First-principles data

Ga2Tc4Nb3 (space group I4/mmm), spin-orbit: if heavy / r²SCAN / r2SCAN square-wire resistivity ρ (w = 8 nm, T = 300 K, any SOC correction included): 26.9 μΩ cm
Li3MgPd4Be16 (space group P-43m), spin-orbit: if heavy / r²SCAN / r2SCAN square-wire resistivity ρ (w = 8 nm, T = 300 K, any SOC correction included): 30.0 μΩ cm
Al2Mg2B6O (space group R-3m), spin-orbit: if heavy / r²SCAN / r2SCAN square-wire resistivity ρ (w = 8 nm, T = 300 K, any SOC correction included): 8.2 μΩ cm